* rock-salt thorium nitride: r2SCAN+rVV10 conventional cell volume 137.0 Å³, number of formula units Z 4
* Sn₂SO₅ (C2/m, No. 12): GGA-PBEsol conventional cell volume (32 atoms) 467.2 Å³
* FeCo2Ni (P4/mmm): EAM (force field) volume of the conventional unit cell (Z = 1) 44.82 Å³
* Mg2Cd5STe6 (R3m): GGA-PBEsol unit cell volume (hexagonal axes) 1361 Å³, number of atoms in the cell 42
* V3IrGeSi3 (R3): HSE06 unit cell volume (hexagonal axes) 317.9 Å³, number of formula units Z 3
* LaBiAl₂O₆ (I4mm, No. 107): r²SCAN cell volume V (Z = 2) 219.3 Å³
* Lu₄PdPt₃Si₄ (C2, No. 5): r²SCAN cell volume (24 atoms) 461.7 Å³
* Hg4SiS6 (Cc): HSE06 unit cell volume (Z = 4) 1059 Å³
* B₄S₆Cl₄ (P1, No. 1): r2SCAN+D4 volume of the unit cell 335.3 Å³, number of formula units Z 1
* half-Heusler VCoGe: LDA volume of the unit cell (12 atoms) 157.8 Å³
* ordered AlP₀.₅As₀.₅ (P4̄m2, No. 115): RPBE volume of the unit cell 90.66 Å³, number of atoms in the cell 4
* WMoGeSi₃ (Amm2, No. 38): GGA-PBE volume of the unit cell 168.7 Å³, number of formula units Z 2
* Ti₂InN MAX phase: GGA-PBEsol unit-cell volume 112.2 Å³, number of atoms in the cell 8, volume per atom 14.03 Å³
* W7Mo (C2/m): PET-OMat-S (machine-learned potential) cell volume V 258.0 Å³, number of atoms in the cell 16
* CdZnSe2 (P-4m2): Stillinger-Weber (force field) conventional cell volume 100.4 Å³, number of formula units Z 1
* SbAsP₂ (Cm, No. 8): r2SCAN+D3(BJ) conventional cell volume 605.4 Å³, number of atoms in the cell 24
* Lu₃GaAlN₅ (I4mm, No. 107): MS-B86bl conventional cell volume 244.0 Å³, number of formula units Z 2
* Pb₂TeS (C2/m, No. 12): PET-OMAD-S (machine-learned potential) conventional cell volume 235.4 Å³, number of formula units Z 2
* PbCd₄SeTe₄ (I4/mmm, No. 139): r²SCAN unit cell volume 567.1 Å³, number of atoms in the cell 20
* MoRuAl₄ (Cmmm, No. 65): PET-OMat-S (machine-learned potential) unit cell volume (12 atoms) 177.2 Å³
* NaIrSeS (Cm, No. 8): PET-OMAD-S (machine-learned potential) volume of the conventional unit cell (Z = 2) 150.7 Å³
* InGa4BSb6 (P3m1): LDA cell volume V (12 atoms) 323.9 Å³
* Ta3SeBr4Cl3 (P3m1): r2SCAN+rVV10 conventional cell volume 269.2 Å³, number of formula units Z 1, volume per atom 24.47 Å³
* ScPdAg₄ (F4̄3m, No. 216): BLYP unit cell volume (Z = 4) 476.8 Å³, volume per atom 19.87 Å³